Crystal & Symmetry & System & Theory & 50% thermal conductivity accumulation frequency at 100 nm grain size [cm⁻¹] & 90% thermal conductivity accumulation frequency at 100 nm grain size [cm⁻¹] \\
\hline
Li2BaMnV2O8 & P-3, #147 & evaluated at temperature T = 600 K & r2SCAN+U & 64 & 354 \\